- Ti$_{0.75}$Zr$_{0.25}$Si$_2$ in Cmcm, random solid solution: DFT-r2SCAN alloy mixing energy E$_{mix}$ 22.7 meV atom⁻¹, regular-solution coefficient of the mixing energy 0.363 eV per shared site, ρ$_{calc}$ 4.28 g/cm3, relative volume deviation from Vegard's law 0.6 %
- (11$\bar{2}$0)-oriented rhombohedral lanthanum cobalt manganite surface, 10.9 Å film: PBEsol+DMFT maximum PM-phase persistent d-shell moment 2.968 Bohr magnetons, maximum equal-time d-shell moment 3.163 Bohr magnetons
- six-layer hexagonal barium ruthenate, at 600 K: DFT-r2SCAN median phonon mean free path for heat conduction 7.3 nm, median group velocity v$_g$ of the heat carriers 2.6 km s⁻¹, median lifetime of the phonons responsible for heat conduction 2.5 ps
- Pd$_2$Ni$_2$Zr$_3$Sb$_4$ in Pm, holes in the valence band: HSE06 + SOC Seebeck coefficient at 300 K and a carrier concentration of 1e+18 cm⁻³ -17 μV K⁻¹, Seebeck coefficient at 300 K and a carrier concentration of 1e+19 cm⁻³ -16 μV K⁻¹, Seebeck coefficient at 300 K and a carrier concentration of 1e+20 cm⁻³ -14 μV K⁻¹, Seebeck coefficient at 300 K and a carrier concentration of 1e+21 cm⁻³ 9 μV K⁻¹
- MgCu$_2$SiSe$_2$S$_2$ in Fmm2: DFT-r2SCAN (remark: without LO-TO splitting) highest optical phonon frequency at Γ 467 1/cm
- MgAg$_2$SiS$_4$ in I$\bar{4}$: DFT-r2SCAN zz component of the S electric-field-gradient tensor in its principal axis system 10.3 ×10²¹ V/m², η$_Q$(S) 0.05, abs(C$_Q$) for S 17.3 MHz, highest-frequency S NQR line 8.66 MHz
- K3Mg4Ga4(NO)F24·H2O in P1: DFT-r2SCAN ΔE$_f$ -2.91 eV per atom
- C$_{16}$H$_{20}$O in P$\bar{1}$: r2SCAN+rVV10 shifted to the HSE06 gap refractive index n (λ → ∞) 1.72, high-frequency dielectric constant 2.95, refractive index n (λ = 589 nm) 1.75, static electronic birefringence 0.212, Δn(589 nm) 0.239, Abbe coefficient 34
- GaRbH$_4$ in F$\bar{4}$3m, +0.5% biaxial strain in the (111) plane: DFT-PBEsol minimum optical phonon frequency ω$_{min}$ at the Γ point (imaginary modes negative) 78.82 1/cm, mean electronic dielectric constant ε$_∞$ 2.814, n$_∞$ (orientational average) 1.678, extraordinary minus ordinary refractive index 0.001
- Hf3Fe2In in P4/mmm, (101) surface, 11.7 Å film: DFT-PBEsol work function φ 3.81 eV
- C$_{10}$H$_4$Cl$_8$N$_2$Zn in P4$_2$nm: r2SCAN+rVV10 bulk/shear modulus ratio 2.11, v$_l$ 3.26 km s⁻¹, v$_t$ 1.76 km s⁻¹, average sound velocity 1.96 km s⁻¹, Debye temp. 232 K, minimum lattice thermal conductivity κ$_{min}$ 0.59 W/m·K
- AlTaAu$_2$ in P4mm: DFT-r2SCAN reflectance at 450 nm 53 %, reflectance at 550 nm 56 %, reflectance at 633 nm 55 %, reflectance at 650 nm 54 %
- Ta2W2MoS10 in Cm: r2SCAN+D3(BJ) volume per atom 18.4 A^3/atom
- Ga$_3$AlIn$_2$As$_4$Sb$_2$ in Cm: DFT-PBEsol ΔE$_f$ -0.16 eV per atom
- NaCo(SO4)F·2H2O in P21/m, no. 11: r2SCAN+U largest spin magnetic moment in an atom-centered sphere 2.61 Bohr magnetons, energy change from the most favourable altermagnetic order to the most favourable competing order -9.3 meV per magnetic atom
- V2CoIr in P4/mmm: DFT-r2SCAN abs(C$_Q$) for Co 24.3 MHz, highest-frequency Co NQR line 5.21 MHz
- LaScTeO6 in P-31c: DFT-r2SCAN static ε$_r$ 15.4
- ScRh6GeP3 in P-6: DFT-r2SCAN PDOS(E$_F$) of scandium 3d orbitals per eV per atom of Sc 0.39, PDOS(E$_F$) of rhodium 4d orbitals per eV per atom of Rh 0.53, PDOS(E$_F$) of germanium 4s orbitals per eV per atom of Ge 0.012, PDOS(E$_F$) of germanium 4p orbitals per eV per atom of Ge 0.22, PDOS(E$_F$) of phosphorus 3p orbitals per eV per atom of P 0.25
- ordered In$_{0.125}$Ga$_{0.875}$P in Amm2, As atom occupying a P lattice site (site 3 of 4), 1 in 16: DFT-HSE06 theoretical largest energy gap near the Fermi level 2.172 eV, theoretical energy of the lowest unoccupied state relative to the highest occupied state 2.172 eV
- HfCsSe$_2$F in P2$_1$/m: r2SCAN+rVV10 hole effective mass along the b axis 0.16 m_0, m$_h$* along c 3.4 m_0
- IrKAsO$_6$ in P312: DFT-r2SCAN m$_e$* 1.80 m_0
- orthorhombic InGaN$_2$ (100) [wurtzite (11-20)]/orthorhombic Au$_2$O$_3$ (010) heterostructure: r2SCAN+rVV10 with HSE06 band edges valence band lineup (InGaN$_2$ measured from Au$_2$O$_3$) 0.03 eV, conduction band lineup (InGaN$_2$ measured from Au$_2$O$_3$) -0.88 eV
- Ti2VIr in Ama2, (011) surface, ending in Ti over TiVIr and, on the other side, ending in Ti2Ir over V: DFT-r2SCAN surface energy γ̄ (mean of top and bottom surfaces) 2.52 J m-2, mean surface stress (f$_{xx}$ + f$_{yy}$)/2 (tension positive) 1.6 N/m
- KFeMo2O8 in P-3m1, (10-10) surface, 9.8 Å film: DFT-HSE06 ⟨d$_{NN}$⟩ 1.795 Å, separation of the film's two opposite outermost atomic planes 8.451 Å, minimum interatomic distance 1.607 Å
- In$_3$Rh$_2$Ca in Cmcm: DFT-r2SCAN ΔE$_f$ -0.55 eV per atom
- AlGaMgO$_4$ in P4$_1$22: DFT-r2SCAN strongest IR peak position 428 1/cm, absolute infrared intensity of the most intense band 1048 km/mol, sum of IR intensities 4770 km/mol, highest LO frequency of the IR-active modes 834 1/cm
- cesium trifluoride in R$\bar{3}$m: DFT-r2SCAN ρ$_{calc}$ 4.09 g/cm3, E$_{hull}$ (compound itself excluded from the hull) -31 meV atom⁻¹, cohesive energy (E$_{coh}$) 2.41 eV per atom
- Sn$_2$InSc in P4/mmm: DFT-r2SCAN electron occupation of the 3d subshell per scandium atom 1.9, E$_F$-referenced center of mass of the occupied Sc 3d partial DOS -1.49 eV, electron occupation of the 5s subshell per indium atom 1.4, E$_F$-referenced center of mass of the occupied In 5s partial DOS -4.78 eV, electron occupation of the 5p subshell per indium atom 1.8, E$_F$-referenced center of mass of the occupied In 5p partial DOS -3.90 eV
- K2NaTlO3 in P21/c, (100) surface, ending in K over Na, from the bulk band edges: DFT-HSE06 conduction band minimum below the vacuum level 1.38 eV
- Pb2(CO3)Br2 in P4/mbm: DFT-r2SCAN E_above_hull 0.0 meV atom⁻¹, cohesive energy (E$_{coh}$) 4.40 eV per atom, ρ$_{calc}$ 6.57 g/cm3, DFT+SOC formation energy -1.268 eV per atom; vs measured: Pb2(CO3)Br2 (phase not stated): density 6.55 g/cm³ (single crystal, 288 K, synthetic tetragonal crystals, specific gravity)
- amorphous Si$_{0.74}$Te$_{0.26}$O$_2$: r2SCAN+rVV10 (remark: a learned potential made the glass) volumetric mass density 3.269 g/cm3, elastic modulus (E) 59.943 GPa, average cation coordination number 4.020, average bond length 1.707 Å, formation energy per atom (E$_{form}$) -2.469 eV per atom
- Pr$_4$O$_8$PCl in Pmn2$_1$: DFT-r2SCAN m$_h$* along c 1.9 m_0, hole effective mass along the b axis 2.2 m_0